First-principles data

orthorhombic Ba1 Ca1 O6 Zr2 (No. 44) by PBE → unit cell volume 284.6 Å³, number of formula units Z 2
Cr3Si-type V$_3$Pt by r2SCAN → unit cell volume 109.5 Å³, number of atoms in the cell 8, volume per atom 13.68 Å³
orthorhombic Nb1 S2 Se2 Tl3 (No. 42) by PET-MAD-S 1.6 (machine-learned potential) → unit cell volume 969.8 Å³, number of atoms in the cell 32, volume per atom 30.31 Å³
tetragonal Ca1 Cl6 Sn1 Sr1 (No. 102) by r2SCAN+rVV10 → unit cell volume (Z = 2) 552.6 Å³, volume per atom 30.70 Å³
monoclinic ordered Ta$_{0.5}$Nb$_{1.5}$Se$_3$ (No. 6) by PET-OMat-S (machine-learned potential) → unit cell volume 207.7 Å³, number of atoms in the cell 10
tetragonal N4 Sc2 Sn1 Zn1 (No. 82) by r2SCAN → unit cell volume 223.5 Å³, number of atoms in the cell 16
trigonal Au1 In2 Pd1 (No. 164) by MACE-MPA-0 (machine-learned potential) → unit cell volume 88.36 Å³, number of formula units Z 1
monoclinic ordered HgS$_{0.6}$Se$_{0.4}$ (No. 8) by r2SCAN → unit cell volume 550.4 Å³, number of atoms in the cell 20
monoclinic Ca8 Ga9 O42 Rb1 Si6 Ta2 W1 (No. 5) by PBEsol → unit cell volume (138 atoms) 1721 Å³
hexagonal Be2 Tc1 (No. 194) by r2SCAN → unit cell volume (Z = 4) 115.8 Å³
hexagonal Mo1 S2 Te2 Zr1 (No. 187) by r2SCAN+rVV10 → unit cell volume (Z = 1) 144.2 Å³, volume per atom 24.04 Å³
rhombohedral HgS (mercury sulfide) (No. 160) by PET-OMat-S+D3(BJ) (machine-learned potential) → unit cell volume (hexagonal axes) 779.1 Å³, number of atoms in the cell 30
tetragonal Ca1 Mg1 N2 Rh2 (No. 123) by MS-PBEl → unit cell volume (6 atoms) 88.17 Å³
hexagonal Au5 Mn1 (No. 189) by r2SCAN+rVV10 → unit cell volume 101.7 Å³, number of atoms in the cell 6, volume per atom 16.94 Å³
CdZn2S3 (Imm2) by r2SCAN → unit cell volume (Z = 2) 255.9 Å³, volume per atom 21.33 Å³
cubic Ni3 Pd1 Si8 (No. 221) by PBEsol → unit cell volume 165.6 Å³, number of formula units Z 1
orthorhombic Co3 Mn3 Sn2 (No. 38) by CHGNet 0.3.0 (machine-learned potential) → unit cell volume (Z = 2) 222.7 Å³
rhombohedral ordered In$_{0.8}$Al$_{0.2}$P (No. 160) by GFN1-xTB (tight binding) → unit cell volume (hexagonal axes, 30 atoms) 762.7 Å³
NiB (Pnma) by r2SCAN → unit cell volume 63.36 Å³, number of formula units Z 4
tetragonal Co4 N3 (No. 139) by SevenNet-l3i5 (machine-learned potential) → unit cell volume 122.0 Å³, number of formula units Z 2
hexagonal Pb(OH)Br (lead hydroxybromide) (No. 186) by r2SCAN → unit cell volume 162.1 Å³, number of formula units Z 2, volume per atom 20.26 Å³
orthorhombic B4 Mn1 Y1 (No. 55) by r2SCAN → unit cell volume 233.3 Å³, number of formula units Z 4, volume per atom 9.720 Å³
Sr2V3O9 (P21) by r2SCAN+rVV10 → unit cell volume (28 atoms) 371.3 Å³, volume per atom 13.26 Å³
cubic Nb4 Re3 Sn1 (No. 229) by r2SCAN → unit cell volume 270.9 Å³, number of formula units Z 2, volume per atom 16.93 Å³
orthorhombic Hg6 S1 Se1 Te4 (No. 21) by r2SCAN → unit cell volume (24 atoms) 789.4 Å³, volume per atom 32.89 Å³
tetragonal ordered In$_{0.5}$Al$_{0.5}$P (No. 115) by rVV10 → unit cell volume (4 atoms) 94.50 Å³
orthorhombic ordered CuIn$_{0.5}$Ga$_{0.5}$O$_2$ (No. 51) by r2SCAN+D3(BJ)-ATM → unit cell volume 195.0 Å³, number of atoms in the cell 16
triclinic As2 O1 S1 Se1 (No. 1) by PBEsol (remark: doubtful: the cells may differ in a second way, such as a distortion that only some of them made, so their differences needn't come from the stated change) → unit cell volume (Z = 2) 203.6 Å³
In3Ga3Al2P2As6 (C2) by r2SCAN → unit cell volume 771.0 Å³, number of formula units Z 2
rhombohedral Ag2 Cl6 Pd1 (No. 148) by r2SCAN+rVV10 → unit cell volume (hexagonal axes) 589.7 Å³, number of formula units Z 3
orthorhombic Ge7 Sn1 (No. 25) by PET-MAD-S 1.6 (machine-learned potential) → unit cell volume 195.7 Å³, number of formula units Z 1
tetragonal ZnAl$_2$S$_4$ (zinc thioaluminate) (No. 82) by r2SCAN+rVV10 → unit cell volume 287.4 Å³, number of atoms in the cell 14, volume per atom 20.53 Å³